Calculated properties

| crystal | symmetry | functional | remark | result |
|---|---|---|---|---|
| TaFe | Cmmm | PBEsol | - | volume of the conventional unit cell 56.85 Å³; number of atoms in the cell 4 |
| ScFeRh4Ga2 | P4/mmm | r²SCAN | - | volume of the conventional unit cell 112.6 Å³; number of formula units Z 1; volume per atom 14.07 Å³ |
| AuPb2 | I4/mcm | EAM (force field) | doubtful: it relaxed to a cell whose proportions differ from the given one's by over 8% | volume of the conventional unit cell 316.1 Å³; number of atoms in the cell 12; volume per atom 26.34 Å³ |
| KIrSe<sub>2</sub> | R-3m | r²SCAN | - | volume of the conventional unit cell (hexagonal axes, Z = 3) 274.5 Å³; volume per atom 22.87 Å³ |
| In2AsSe | P-3m1 | HSE06+D3 | - | volume of the conventional unit cell (8 atoms) 224.6 Å³ |
| Cd<sub>3</sub>SbBr<sub>3</sub> | Pm-3m | PBEsol | - | volume of the conventional unit cell 193.0 Å³; number of atoms in the cell 7; volume per atom 27.58 Å³ |
| chalcopyrite AgAlS2 | I-42d | CHGNet 0.3.0 (machine-learned potential) | - | volume of the conventional unit cell (16 atoms) 346.7 Å³; volume per atom 21.67 Å³ |
| Ba<sub>4</sub>HgSi | I4 | PBEsol | - | volume of the conventional unit cell 483.8 Å³; number of formula units Z 2; volume per atom 40.32 Å³ |
| infinite-layer CaCuO<sub>2</sub> | - | r2SCAN+U | - | volume of the conventional unit cell 46.72 Å³; number of atoms in the cell 4 |
| Sc<sub>5</sub>Al<sub>2</sub>N<sub>7</sub> | C2/m | PBE | - | volume of the conventional unit cell 300.6 Å³; number of atoms in the cell 28 |
| Pt<sub>2</sub>Ge<sub>2</sub>TeS | P2<sub>1</sub> | optB88-vdW | - | volume of the conventional unit cell 240.1 Å³; number of atoms in the cell 12 |
| Cs<sub>3</sub>MnF<sub>5</sub> | I4/mcm | r2SCAN+U | - | volume of the conventional unit cell (36 atoms) 820.8 Å³ |
| Ca2Ti2SnO8 | C2/m | r²SCAN | - | volume of the conventional unit cell 337.4 Å³; number of atoms in the cell 26; volume per atom 12.98 Å³ |
| Sc4YN5 | I4/mmm | PET-MAD-S 1.6+D3(BJ) (machine-learned potential) | - | volume of the conventional unit cell (20 atoms) 237.3 Å³ |
| CdHgZnSe3 | P3m1 | r²SCAN | - | volume of the conventional unit cell (Z = 2) 324.3 Å³ |
| Ni<sub>7</sub>AuSn<sub>8</sub> | P-3m1 | SevenNet-0 (machine-learned potential) | - | volume of the conventional unit cell (Z = 1) 291.8 Å³ |
| SiGe<sub>5</sub>N<sub>8</sub> | I-4 | PBEsol | - | volume of the conventional unit cell 311.6 Å³; number of formula units Z 2 |
| CdAlPSe | R3m | BEEF-vdW | - | volume of the conventional unit cell (hexagonal axes) 297.4 Å³; number of atoms in the cell 12 |
| CaLaMnO<sub>4</sub> | Aem2 | r2SCAN+U+rVV10 | - | volume of the conventional unit cell 360.1 Å³; number of atoms in the cell 28 |
| Ba<sub>2</sub>CaNbO<sub>6</sub> | C2/m | MACE-MPA-0 (machine-learned potential) | - | volume of the conventional unit cell 318.0 Å³; number of formula units Z 2 |
| CsNaNi<sub>4</sub>As<sub>4</sub> | P4/mmm | r²SCAN | - | volume of the conventional unit cell 196.4 Å³; number of formula units Z 1; volume per atom 19.64 Å³ |
| B<sub>3</sub>AlNAsP<sub>2</sub> | Pm | GFN1-xTB (tight binding) | - | volume of the conventional unit cell (8 atoms) 98.92 Å³ |
| RuIrGa2 | P4/mmm | r²SCAN | - | volume of the conventional unit cell 54.42 Å³; number of formula units Z 1; volume per atom 13.60 Å³ |
| cesium orthoborate | P6<sub>3</sub>/m | r²SCAN | - | volume of the conventional unit cell 415.6 Å³; number of formula units Z 2; volume per atom 29.68 Å³ |
| CaGeP<sub>2</sub> | I-42d | LDA | - | volume of the conventional unit cell 348.3 Å³; number of atoms in the cell 16 |
| PdPtSi<sub>2</sub>S<sub>6</sub> | Cm | r2SCAN+rVV10 | - | volume of the conventional unit cell 415.4 Å³; number of atoms in the cell 20; volume per atom 20.77 Å³ |
| C<sub>10</sub>H<sub>7</sub>F<sub>3</sub>O<sub>3</sub> | P-1 | r2SCAN+rVV10 | - | volume of the conventional unit cell 443.0 Å³; number of formula units Z 2 |
| A15 iron | - | CHGNet 0.3.0 (machine-learned potential) | - | volume of the conventional unit cell (8 atoms) 93.75 Å³ |
| MoCrNiRu | Pmmm | r²SCAN | - | volume of the conventional unit cell (Z = 1) 51.68 Å³ |
| europium diselenide | I4/mcm | HSEsol | - | volume of the conventional unit cell 309.5 Å³; number of formula units Z 4 |
| SnSi5 | I-4m2 | r²SCAN | - | volume of the conventional unit cell 267.1 Å³; number of formula units Z 2; volume per atom 22.26 Å³ |
| ScGa<sub>2</sub> | Cmcm | PBEsol | - | volume of the conventional unit cell 214.1 Å³; number of formula units Z 4; volume per atom 17.84 Å³ |